compound, space group, case, functional, result
SrCaPdCu, Amm2, -, r2SCAN, E_above_hull 30 meV/atom; atomization energy per atom 3.34 eV/atom; DOS at E_F 0.43 per eV per atom; bare electronic specific heat coefficient γ 4.04 mJ/(mol K²); mass density 4.83 g/cc
Sn4Au2Y3, #12, -, r2SCAN, E_above_hull 170 meV/atom; atomization energy per atom 4.27 eV/atom; DOS at E_F 0.42 per eV per atom; bare electronic specific heat coefficient γ 8.82 mJ/(mol K²); mass density 8.24 g/cc; spin-orbit-corrected formation energy per atom -0.698 eV/atom
Ta3Mg5N8, #166, -, r2SCAN, E_above_hull 36 meV/atom; atomization energy per atom 5.72 eV/atom; DOS at E_F 0.16 per eV per atom; bare electronic specific heat coefficient γ 5.9 mJ/(mol K²); mass density 7.78 g/cc; spin-orbit-corrected formation energy per atom -1.294 eV/atom
TiTa2C3, #139, -, PET-OMAD-S (machine-learned potential), softest optical mode frequency at q = 0 (negative if unstable) 125.1 cm-1; average linear thermal expansion coefficient at 300 K 4.683 10⁻⁶/K; mean Gruneisen parameter ⟨γ⟩ (300 K) 1.460; molar heat capacity at constant pressure and 300 K 108.30 J/(mol K); third-law entropy at 298.15 K 112.14 J/(mol K)
3R-silver aluminium oxide (AgAlO2), -, under 3 GPa, PET-OMAD-S (machine-learned potential), softest optical mode frequency at q = 0 (negative if unstable) 94.66 cm-1; average linear thermal expansion coefficient at 300 K 6.931 10⁻⁶/K; linear thermal expansion coefficient perpendicular to the c axis at 300 K 9.109 10⁻⁶/K; c-axis coefficient of thermal expansion (CTE) at 300 K 2.574 10⁻⁶/K; mean Gruneisen parameter ⟨γ⟩ (300 K) 1.297; molar heat capacity at constant pressure and 300 K 73.72 J/(mol K)
In9GaSn2, Pmmm, -, r2SCAN, atomization energy per atom 2.52 eV/atom; DOS at E_F 0.41 per eV per atom; bare electronic specific heat coefficient γ 11.5 mJ/(mol K²); mass density 7.17 g/cc; spin-orbit-corrected formation energy per atom 0.059 eV/atom
Cs2AgNbSe4, Fddd, -, r2SCAN+rVV10, heat capacity at constant volume (50 K) 107.2 J/(mol K); heat capacity at constant volume (100 K) 153.6 J/(mol K); heat capacity at constant volume (200 K) 183.2 J/(mol K); heat capacity at constant volume (298 K) 191.2 J/(mol K); heat capacity at constant volume (600 K) 197.6 J/(mol K); heat capacity at constant volume (1000 K) 198.4 J/(mol K)
Ga2PdSc2, #127, -, r2SCAN, E_above_hull 12 meV/atom; atomization energy per atom 4.36 eV/atom; DOS at E_F 0.58 per eV per atom; bare electronic specific heat coefficient γ 6.85 mJ/(mol K²); mass density 6.18 g/cc
Zr2SbAs, #160, -, r2SCAN, E_above_hull 47 meV/atom; atomization energy per atom 5.29 eV/atom; DOS at E_F 0.10 per eV per atom; bare electronic specific heat coefficient γ 1.00 mJ/(mol K²); mass density 7.03 g/cc; spin-orbit-corrected formation energy per atom -1.092 eV/atom
CaBa3Sb2O9, #15, -, r2SCAN, 50 K vibrational entropy 44 J/(mol K); 100 K vibrational entropy 125 J/(mol K); 200 K vibrational entropy 267 J/(mol K); 298 K vibrational entropy 378 J/(mol K); 600 K vibrational entropy 610 J/(mol K); 1000 K vibrational entropy 794 J/(mol K)
ScPd2AgGa2, P-3m1, -, r2SCAN, E_above_hull 64 meV/atom; atomization energy per atom 4.07 eV/atom; DOS at E_F 0.42 per eV per atom; bare electronic specific heat coefficient γ 5.94 mJ/(mol K²); mass density 8.55 g/cc
Rb2MgGaSb2, Ibam, -, r2SCAN+rVV10, E_above_hull 58 meV/atom; atomization energy per atom 2.55 eV/atom; DOS at E_F 0.12 per eV per atom; bare electronic specific heat coefficient γ 1.74 mJ/(mol K²); mass density 4.23 g/cc; spin-orbit-corrected formation energy per atom -0.535 eV/atom
Ni2ScSb, #194, "(11-20) surface plane, 10.5 Å thick film", PBEsol+DMFT, Sommerfeld coefficient 7.788 mJ/(mol K²)
CrHfP, -, "(001) surface slab, ~8 Å thick, outermost Hf replaced by Zr", PBEsol+DMFT, Sommerfeld coefficient 7.434 mJ/(mol K²)
Pt2NiCo, #187, -, PBEsol+DMFT, Sommerfeld coefficient 84.24 mJ/(mol K²)
Rh6Mg5Si, #65, -, r2SCAN, E_above_hull 0.0 meV/atom; atomization energy per atom 4.45 eV/atom; DOS at E_F 0.35 per eV per atom; bare electronic specific heat coefficient γ 9.8 mJ/(mol K²); mass density 7.47 g/cc